Ca2CoIrN2 (space group Pmmm) | r2SCAN | net magnetic moment: 0.00 μB per atom
wurtzite ZnO (space group P63mc), Si on Zn's site next to a vacancy of Zn | HSE06 | binding energy (positive if they attract) (Fermi level at the valence band's top): 0.51 eV | binding energy (positive if they attract) (Fermi level at mid-gap): 2.14 eV | binding energy (positive if they attract) (Fermi level at the conduction band's bottom): 2.14 eV | binding energy (positive if they attract) (between neutral defects): 5.37 eV
Tl3ClBr2 (space group P-3m1) | r2SCAN | formation energy: -1.10 eV per atom
WO2 (space group Fm-3m), at 10 GPa | LDA | calculated band gap: 0.00 eV
LuMgCo2 (space group Pmma, No. 51) | r2SCAN | formation energy: -0.10 eV per atom
Li5RhIr4 (space group P-6m2, No. 187) | r²SCAN+rVV10 (remark: the magnetic order is undecided) | largest atomic moment: 0.32 μB | magnetisation: 0.02 T | size of the spin polarisation at Fermi level: 6 % | lead of parallel spins over the best other order: 0.0 meV per magnetic atom
La2IrPtZn4 (space group Amm2) | r2SCAN | colour CIELAB (L*): 77 | colour CIELAB (a*): -1 | colour CIELAB (b*): 1 | colour CIELAB (C*): 1
Cd6SSe2Te3 (space group C222, No. 21), neutral point defect V_Cd (next to 2 Se and 2 Te), supercell of 24 atoms | r2SCAN | calculated widest gap near the Fermi level: 1.024 eV | calculated gap between filled and empty levels: 1.024 eV
ZnTa2O6 (space group Pbcn), Li on Zn's site | DD-RSH-CAM | transition level above valence band (0/-1): 1.66 eV | transition level below conduction band (0/-1): 4.09 eV
Bi3SbTe6 (space group R-3m, No. 166), point defect Br_Te, 3a site (0, 0, 0), most favorable growth conditions for the defect | r²SCAN+rVV10 with HSE06 band edges (remark: further charges may be stable) | formation energy with Fermi level at valence band top (charge +1): -0.10 eV | formation energy with Fermi level at valence band top (charge 0): 0.61 eV | formation energy with Fermi level at valence band top (charge -1): 1.79 eV
BaSrTe2 (space group R-3m, No. 166) | HSE06 | calculated band gap: 2.35 eV
cubic Lu2O3 | HSE06 | elastic constant C33: 245 GPa | elastic constant C44: 83.6 GPa | elastic constant C66: 83.6 GPa
4H-SiC (space group P63mc, No. 186), nearest-neighbor B_Si–V_Si pair | HSE06 (remark: B_Si–v_Si(-4) may not be converged; B_Si–v_Si can rearrange into a lower defect) | transition level above valence band (-3/-4): 3.02 eV | transition level below conduction band (-3/-4): 0.12 eV
P4/mmm TiAlN2(001) [rock salt (100)] on P212121 GeF2(011) | r²SCAN+rVV10 (remark: this method failed a lab check: work of separation) | work of separation: 1.47 J/m²
AgAlSiS4 (space group I-4, No. 82) | r²SCAN shifted to the HSE06 gap | onset of direct absorption at 1 per μm: 4.29 eV | calculated onset above band gap: 0.26 eV | onset of direct absorption at 10 per μm: 4.79 eV | direct absorption at 589 nm: 0.00 per μm | efficiency of an ideal solar cell 0.5 μm thick by direct absorption: 0.0 %
RbAuO2 (space group Cmcm, No. 63), 600 K | r2SCAN | cubic forces at classical thermal displacements percent of harmonic: 22 | four phonon percent of heat carrying phonons scattering: 24 | tunnelling percent of conductivity: 10